* Co<sub>4</sub>Sn (R-3m): PBEsol total spin moment per formula unit 6.21 μB
* Na<sub>2</sub>La<sub>2</sub>Mn<sub>2</sub>AlO<sub>10</sub> (I4/mmm): r2SCAN (remark: the magnetic order is undecided) total spin moment per formula unit 5.06 μB